Calculated properties

DFT (r2SCAN) predicts that Ti4MnGa3 (Pmm2) has a mass per unit volume of 5.96 g/cm3.
hybrid DFT (HSE06) predicts that CdIn2SiO6 (R3) (R3 order with 62% unlike pairs) has a mass per unit volume of 6.949 g/cm3, an average distance from each atom to its closest neighbor of 1.908 Å, a length of lattice vector a of 5.398 Å and a c-axis lattice parameter of 26.48 Å.
r2SCAN+rVV10 predicts that amorphous Zr–Bi–Ti–O (17.5 at.% Zr, 10.5 at.% Bi, 7 at.% Ti and 64.9 at.% O) (remark: a learned potential made the glass) has a dens. of 6.17 g/cm3.
r2SCAN+rVV10 predicts that Bi2PN (P21) has a mass per unit volume of 7.84 g/cm3, a ΔE vs. competing phases of 170 meV atom⁻¹, an E_coh per atom of 3.37 eV/atom and an electronic density of states at the Fermi level N(E_F) of 0.00 per eV per atom.
r2SCAN+U gives Ba₃VO₅ (I4/mcm) a mass per unit volume of 5.74 g/cm3 and a ΔE vs. competing phases of -7 meV atom⁻¹.
r2SCAN+rVV10 predicts that BeCrO4 (P3121) has a mass per unit volume of 2.84 g/cm3, a ΔE vs. competing phases of -2 meV atom⁻¹ and an E_coh per atom of 5.32 eV/atom.
DFT (r2SCAN) predicts that HgMoF₆ (R3̄m) (remark: doubtful: two programs disagree under PBEsol) has a mass per unit volume of 4.498 g/cm3, an average distance from each atom to its closest neighbor of 2.020 Å, a length of lattice vector a of 5.711 Å, a c-axis lattice parameter of 16.10 Å and an average distance from the Hg site to its 6 nearest neighbors of 3.285 Å.
DFT (r2SCAN) predicts that CoRhZn₂ (I4/mmm) has a mass per unit volume of 9.39 g/cm3, a ΔE vs. competing phases of 98 meV atom⁻¹, an E_coh per atom of 3.50 eV/atom and an electronic density of states at the Fermi level N(E_F) of 0.39 per eV per atom.
DFT (r2SCAN) gives TaPt (P4/nmm) a mass per unit volume of 18.69 g/cm3, a ΔE vs. competing phases of 9 meV atom⁻¹, an E_coh per atom of 7.50 eV/atom and an electronic density of states at the Fermi level N(E_F) of 0.42 per eV per atom.
DFT (r2SCAN) predicts that Cs₂ZnTe₂ (Ibam) has a mass per unit volume of 4.49 g/cm3, a ΔE vs. competing phases of -52 meV atom⁻¹ and an E_coh per atom of 2.56 eV/atom.
DFT (PBEsol) predicts that InLu5N6 (C2/m) has a mass per unit volume of 11.43 g/cm3, an average distance from each atom to its closest neighbor of 2.320 Å, a length of lattice vector a of 5.763 Å, a cell length b of 9.972 Å, a c-axis lattice parameter of 5.761 Å and a conventional-cell β of 109.6 °.
r2SCAN+U gives CoIn₂O₄ (Fd3̄m) a mass per unit volume of 6.54 g/cm3 and a ΔE vs. competing phases of 30 meV atom⁻¹.
DFT (PBEsol) predicts that Mn₂GeAl (P4/mmm) has a mass per unit volume of 7.170 g/cm3, an average distance from each atom to its closest neighbor of 2.482 Å, a length of lattice vector a of 2.911 Å, a c-axis lattice parameter of 5.726 Å and an average distance from the Ge site to its 14 nearest neighbors of 2.644 Å.
r2SCAN+U gives CaV3O6 (P21/c) a mass per unit volume of 4.45 g/cm3 and a ΔE vs. competing phases of 2 meV atom⁻¹.
DFT (r2SCAN) gives BaFeN₃ (Cmcm) (remark: elastically unstable) a mass per unit volume of 5.15 g/cm3.
DFT (r2SCAN) gives MnTi₃N₄ (P4/mmm) a mass per unit volume of 5.58 g/cm3, a ΔE vs. competing phases of 15 meV atom⁻¹, an E_coh per atom of 6.15 eV/atom and an electronic density of states at the Fermi level N(E_F) of 0.32 per eV per atom.
r2SCAN+U+rVV10 gives NiIrCl5 (C2/m) a mass per unit volume of 4.72 g/cm3.
DFT (r2SCAN) predicts that BaNiRhGe₂ (I4̄m2) has a mass per unit volume of 7.047 g/cm3, an average distance from each atom to its closest neighbor of 2.602 Å, a length of lattice vector a of 4.004 Å, a c-axis lattice parameter of 13.06 Å and an average distance from the Ni site to its 4 nearest neighbors of 2.392 Å.
r2SCAN+rVV10 predicts that kesterite Ag₂ZnSiS₄ has a mass per unit volume of 4.44 g/cm3, a ΔE vs. competing phases of -13 meV atom⁻¹ and an E_coh per atom of 3.75 eV/atom. Measurements on Ag2ZnSiS4 (monoclinic, Pc) find a density of 4.366 g/cm³ (calculated from X-ray cell).
r2SCAN+rVV10 predicts that amorphous Ge–Ti–Hf–O (18 at.% Ge, 13.3 at.% Ti, 2 at.% Hf and 66.7 at.% O) (remark: a learned potential made the glass) has a mass density ρ_m of 4.081 g/cm3, a Young modulus of 66.973 GPa, a mean cation coordination number of 4.630, an average bond length of 1.835 Å and a per-atom formation energy of -2.446 eV/atom.
DFT (r2SCAN) predicts that LuYPd₄Ag₄ (Amm2) has a mass per unit volume of 10.60 g/cm3, a ΔE vs. competing phases of 16 meV atom⁻¹, an E_coh per atom of 4.21 eV/atom and an electronic density of states at the Fermi level N(E_F) of 0.17 per eV per atom.
DFT (r2SCAN) predicts that Na₃HgF₇ (Cm) has a mass per unit volume of 4.35 g/cm3, a ΔE vs. competing phases of 42 meV atom⁻¹ and an E_coh per atom of 2.97 eV/atom.
DFT (r2SCAN) gives TiMoN₂ (P6̄m2) a mass per unit volume of 7.35 g/cm3, an E_coh per atom of 6.05 eV/atom and an electronic density of states at the Fermi level N(E_F) of 0.443 per eV per atom.
DFT (r2SCAN) predicts that double perovskite Cs₂NaScBr₆ (Fm3̄m) has a mass per unit volume of 3.947 g/cm3, an average distance from each atom to its closest neighbor of 2.931 Å, a length of lattice vector a of 11.10 Å and an average distance from the Sc site to its 6 nearest neighbors of 2.650 Å. Experimentally, it has a = 11.07 Å (elpasolite (cubic K2NaAlF6 type), powder X-ray diffraction).
r2SCAN+rVV10 predicts that amorphous Ta66Bi14La12Zr8 oxide (remark: a learned potential made the glass) has a mass density ρ_m of 7.602 g/cm3, a Young modulus of 86.541 GPa, a mean cation coordination number of 6.063, an average bond length of 2.115 Å and a per-atom formation energy of -2.999 eV/atom.
r2SCAN+rVV10 gives amorphous Al–Si–Mg–O (22.5 at.% Al, 9.9 at.% Si, 7.1 at.% Mg and 60.6 at.% O) (remark: a learned potential made the glass) a mass density ρ_m of 2.932 g/cm3, a Young modulus of 121.786 GPa, a mean cation coordination number of 4.517, an average bond length of 1.819 Å and a per-atom formation energy of -3.107 eV/atom.
DFT (r2SCAN) gives LiMg₂TaN₃F (Amm2) a mass per unit volume of 6.29 g/cm3, a ΔE vs. competing phases of 95 meV atom⁻¹ and an E_coh per atom of 5.21 eV/atom.
a learned potential gives amorphous Al–Si–La–O–N (18.2 at.% Al, 17 at.% Si, 5.3 at.% La, 39.9 at.% O and 19.6 at.% N) a ρ_mass of 3.459 g/cm3, a number of atoms per unit volume of 79.686 atoms/nm³ and a mean cation coordination number of 4.535.
r2SCAN+rVV10 predicts that Ba₂Ag₃AuBi₄ (P4̄m2) has a mass per unit volume of 9.43 g/cm3.
DFT (r2SCAN) predicts that AgZn₂AlO₄ (Pmn2₁) has a mass per unit volume of 5.61 g/cm3 and an E_coh per atom of 4.43 eV/atom.
r2SCAN+rVV10 predicts that K₂CuSb (Cmcm) has a mass per unit volume of 3.44 g/cm3, a ΔE vs. competing phases of 28 meV atom⁻¹ and an E_coh per atom of 2.58 eV/atom.
DFT (r2SCAN) predicts that Ti₃FeAs₂ (P2₁/m) has a mass per unit volume of 6.42 g/cm3, a ΔE vs. competing phases of 42 meV atom⁻¹, an E_coh per atom of 4.88 eV/atom and an electronic density of states at the Fermi level N(E_F) of 0.51 per eV per atom.